DFT results

## CdN6 [C2]
PET-MAD-S 1.6 (machine-learned potential) results
cell volume V (Z = 4): 392.9 Å³
volume per atom: 14.03 Å³

## Zr6AlAs2 [P-62m]
PET-OMat-S (machine-learned potential) results
cell volume V: 184.0 Å³
number of atoms in the cell: 9
volume per atom: 20.44 Å³

## Co5Fe [Cm]
EAM (force field) results
cell volume V: 133.9 Å³
number of formula units Z: 2

## WCuAl2 [I4/mmm]
r2SCAN results
cell volume V: 113.4 Å³
number of atoms in the cell: 8
volume per atom: 14.18 Å³